| Compound | Symmetry | System | Method | Result |
|---|---|---|---|---|
| AlAu6Cu | I4/mmm, #139 | - | r²SCAN | ε_2 at 0.5 eV excluding the intraband (Drude) term 139; ε_2 at 0.75 eV excluding the intraband (Drude) term 48; ε_2 at 1 eV excluding the intraband (Drude) term 28; ε_2 at 1.25 eV excluding the intraband (Drude) term 19; ε_2 at 1.5 eV excluding the intraband (Drude) term 11; ε_2 at 2 eV excluding the intraband (Drude) term 5.3 |
| Ga3InSe4 | P6_3mc, #186 | at 600 kelvin | r²SCAN+rVV10 | κ-weighted median phonon group velocity for transport along the most conductive direction 1.5 km s⁻¹; median relaxation time of heat-carrying phonons along the highest-κ direction 17 ps |